Computed values

## Gd2Pt [Pnma]
DFT (r2SCAN) results
maximum local magnetic moment: 7.19 μ_B
saturation magnetization: 2.30 T
absolute spin polarisation at the Fermi level: 15 %
energy of the lowest non-ferromagnetic order relative to the ferromagnetic state: 5 meV per magnetic atom

## NbTiV [Fmm2]
DFT (r2SCAN) results
mean atomic volume: 16.5 Å³/atom

## BCMn2O6 [P-1]
DFT (r2SCAN) results
ΔHf: -2.01 eV atom⁻¹

## NbAs2S2 [P-3m1]
r2SCAN+D3 results
ΔHf: -0.69 eV atom⁻¹

## Cu9K2S8 [Pmm2], ISPIN = 1
DFT (r2SCAN) results
volumetric mass density: 4.45 g/cm3
E_coh: 3.64 eV atom⁻¹
total density of states (TDOS) at EF: 0.647 per eV per atom

## Cu3Ni [P-6m2], lattice fixed to that of Ru3Ni
DFT (LDA) results
DOS near EF (about ±0.2 eV): 0.631 states/eV per atom
average vF: 4.622 10⁵ m/s

## ordered ScTa0.5Nb0.5RuFe [Pma2], 2/2 superlattice
DFT (PBE) results
remark: doubtful
maximum local spin moment: 0.338 μ_B

## LuSb2Y [R-3m]
phonons alone in PBEsol, at 300 K results
electron mean free path at 300 K: 29.1 nm